Calculated properties

crystal	symmetry	method	result
cubic V6PS	Pm-3, cubic	r²SCAN	unit cell volume 96.32 Å³; number of atoms in the cell 8
rhombohedral Cs4Ce3YS8	R-3m, rhombohedral	r²SCAN+rVV10	unit cell volume (hexagonal axes, 48 atoms) 1478 Å³
cubic Pb6SiO8	F-43m, cubic	r²SCAN	unit cell volume (60 atoms) 1207 Å³
cubic BaPt4Ga	F-43m, cubic	PET-OMat-S (machine-learned potential)	unit cell volume (24 atoms) 479.3 Å³; volume per atom 19.97 Å³
tetragonal RuO2	P42/mnm, tetragonal	GGA-PBEsol	unit cell volume (6 atoms) 61.67 Å³; volume per atom 10.28 Å³
WC-type NbN	-	TPSS	unit cell volume (2 atoms) 21.84 Å³
Cu3Sn	I4/mmm	MACE-MPA-0 (machine-learned potential)	unit cell volume (8 atoms) 115.3 Å³
HgAl2Te2Se2	P1	DFT-LDA	unit cell volume 196.2 Å³; number of atoms in the cell 7
orthorhombic Be2Zn2STe3	Pmm2, orthorhombic	HSE	unit cell volume 185.7 Å³; number of formula units Z 1
tetragonal Mg5Te4S	I-4m2, tetragonal	HSEsol	unit cell volume (20 atoms) 611.2 Å³
L21 Mn2VGa	-	r²SCAN+D4	unit cell volume (Z = 4) 218.9 Å³
orthorhombic Ag9Au17Te	Imm2, orthorhombic	r²SCAN	unit cell volume (54 atoms) 961.7 Å³